Calculated properties

HSE06 gives a (001)-oriented BaGa2Se4 surface (Cccm, No. 66) (terminated by half a layer of Ba, with Se beneath, from the bulk band edges) a surface IP of 4.58 eV.
r²SCAN gives Y3Mg3Rh2Pt (P-62m, No. 189) an elastic shear modulus of 30.4 GPa, a Young's modulus E of 81.6 GPa, a Poisson ratio of 0.34, a volumetric mass density of 6.58 g/cm³, a hydrostatic bulk modulus of 87.0 GPa and a universal anisotropic index of 0.52.
r²SCAN+rVV10 predicts that Ba6IrP2Br3 (C2/m) has a formation energy of -1.61 eV/atom.
r²SCAN+rVV10 gives CO2 (carbon dioxide) (P4_2/mnm, No. 136) an elastic shear modulus of 6 GPa and a Young's modulus E of 14 GPa. Experiment gives CO2 (solid, Pa-3) a Young's modulus of 13.12 GPa (80 K).
r²SCAN+U+rVV10 predicts that Fe2AuCl6 (C2) has a Fe 3d electron count per atom (filled states) of 6.1, a VBM-referenced center of mass of the occupied Fe 3d partial DOS of -4.91 eV, an Au 5d electron count per atom (filled states) of 9.6, a VBM-referenced center of mass of the occupied Au 5d partial DOS of -2.01 eV, a Cl 3p electron count per atom (filled states) of 5.5 and a VBM-referenced center of mass of the occupied Cl 3p partial DOS of -2.95 eV.
r²SCAN predicts that CsKCd2SPo2 (Cm, No. 8) (ε_biax = +3.6% in the (001) plane) has a softest optical mode frequency at q = 0 (negative if unstable) of 40.81 1/cm.
r²SCAN+U predicts that CoFeF4 (Pnc2) has a mean net atomic charge of Co from Bader analysis of 1.56 e, a mean net atomic charge of Fe from Bader analysis of 1.61 e and a mean net atomic charge of F from Bader analysis of -0.79 e.
r²SCAN with HSE06 band edges gives Mg vacancy in MgAl2SiN4 (I-42m) (remark: further charges may be stable) an emission bandwidth at 300 K for electron capture by a center of charge -1 of 0.61 eV.
r²SCAN predicts that Sr2Fe2OSe2F2 (I4/mmm, No. 139) (ferromagnetic order) has a formation energy of -2.33 eV/atom.
r²SCAN gives Y4Ag3Au (P4/mmm, No. 123) a bulk resistivity times mean free path along the axis where the product is largest of 15.0 ×10⁻¹⁶ Ω m².
r²SCAN gives RaCe2MnS5 (I4/mcm, No. 140) a size of the spin moment per cerium atom with spin-orbit interaction included of 0.98 μB, a size of the spin moment per manganese atom with spin-orbit interaction included of 4.00 μB and a spin contribution to the total magnetic moment with SOC of 1.98 μB per formula unit.
r²SCAN predicts that Mn2Pd4GaSb (R-3m) has an interband part of Im ε(ω) at a photon energy of 3 eV of 10 and an interband part of Im ε(ω) at a photon energy of 5 eV of 8.2.
r²SCAN+rVV10 gives a dilute Ca impurity in mitrofanovite Pt3Te4 (remark: it replaces Te) a heat of solution ΔH_sol at the solubility limit of 1.36 eV and a change in volume on solute incorporation of 2.3 Å³ per solute atom.
r²SCAN gives the Cd–Be complex (Cd_Ga–Be_Ga) in wurtzite gallium(III) nitride (P6_3mc, No. 186) (remark: the host may rearrange around Be_Ga–Cd_Ga(+1)) an ε(1+/1-) − Ev of -0.21 eV.
r²SCAN+rVV10 predicts that C6H16Cl6HfN2S2 (P2_1/c, No. 14) has a N 2p electron count per atom (filled states) of 2.6, a VBM-referenced center of mass of the occupied N 2p partial DOS of -4.71 eV, a H 1s electron count per atom (filled states) of 0.6, a VBM-referenced center of mass of the occupied H 1s partial DOS of -4.76 eV, a Hf 5d electron count per atom (filled states) of 2.0 and a VBM-referenced center of mass of the occupied Hf 5d partial DOS of -2.08 eV.
mTASK predicts that Ag2Zn2AlGaSe6 (P1, No. 1) (under uniaxial strain of -4.5% in the [010] direction) has a theoretical minimum direct band gap of 1.700 eV.
HSE06 gives Pt2RhS4 (Imma, No. 74) a theoretical bandgap of 0.00 eV.
r²SCAN+rVV10 predicts that C13H14FIN2 (P-1, No. 2) has a principal EFG component Vzz at the I site of 114 ×10²¹ V/m², an I-site field-gradient asymmetry parameter of 0.08, an I NQCC (absolute value) of 1896 MHz, a highest-frequency I NQR line of 568 MHz, a principal EFG component Vzz at the F site of 27.2 ×10²¹ V/m² and a F-site field-gradient asymmetry parameter of 0.17.
PBEsol gives NaBe2Zn2P3 (R3m, No. 160) (ordered, space group R3m, 50% unlike pairs) (remark: doubtful: the gap is so narrow that the bands may be crossed or inverted) a theoretical bandgap of 0.09 eV.
r²SCAN predicts that La4RuSb (P2_1/m, No. 11) has a spin contribution to the total magnetic moment with SOC of 0.51 μB per formula unit.
r²SCAN gives CaGeF6 (R-3, No. 148) a constant-volume specific heat (Cv, 298 K) of 0.711 J/g·K.
r²SCAN gives Hf3TiO8 (I-42m) an electronic dielectric permittivity εel (r2SCAN meta-GGA) of 5.00.
r²SCAN predicts that NbNi2Zn (Fm-3m, No. 225) has a V/N of 12.9 Å³ per atom.
PBEsol predicts that YRu4B4 (I4_1/acd, No. 142) has an a-axis resistivity at 300 K of 130 uOhm cm and a c-axis resistivity at 300 K of 200 uOhm cm.
r²SCAN predicts that BaMgBiBr (R-3m, No. 166) has a formation energy of -1.46 eV/atom.
r²SCAN+rVV10 predicts that Na2YNpSe4 (P2/m, No. 10) has a magnetization M of 0.00 Bohr magnetons per atom.
HSEsol gives rocksalt lithium hydride a theoretical bandgap of 3.79 eV.
r²SCAN+U gives Na2FeAlO4 (P2_1, No. 4) an incompressibility of 82 GPa.
r²SCAN gives Na3PaGe2S6 (C2/m, No. 12) a formation energy relative to the convex hull of 47 meV atom⁻¹, a cohesion energy of 4.11 eV/atom, a volumetric mass density of 4.01 g/cm³ and an energy of formation including the spin-orbit interaction of -1.194 eV/atom.
r²SCAN+rVV10 with HSE06 band edges predicts that a Ta(110)/Te(10-10) Schottky contact (remark: this method failed a lab check: a barrier's change between two metals on one substrate) has an electron Schottky barrier of 0.42 eV and a hole Schottky barrier of -0.01 eV.
vdW-DF3-opt2 gives Hf3Ge2 (P4/mbm, No. 127) a V/N of 18.6 Å³ per atom.
r²SCAN with HSE06 band edges predicts that a vacant O site in BaLa2Sc2O7 (P4_2/mnm, No. 136) (8j site at (0.3, 0.3, 0.29), most favorable growth conditions for the defect) (remark: further charges may be stable) has an E_form (EF at midgap) of -1.35 eV.